First-principles data

formula, space group, case, method, result
Cd2ICl3, C2/m, -, r²SCAN+rVV10, volume per atom 28.2 Å³ per atom
MgRh3B, Imm2, -, r²SCAN, bandwidth of hyperbolic dispersion 0.00 eV; avg. Im ε_inter for λ from 800 to 2500 nm 43
Au6CuBa2Ge, R-3m, -, r²SCAN, bandwidth of hyperbolic dispersion 0.00 eV; avg. Im ε_inter for λ from 800 to 2500 nm 25
zinc-blende GaSb(110) surface, F-43m, terminated by GaSb over GaSb, r²SCAN+rVV10, change in distance of the outermost Sb atoms from the slab midplane on relaxation 0.28 Å; change in distance of the outermost Ga atoms from the slab midplane on relaxation -0.50 Å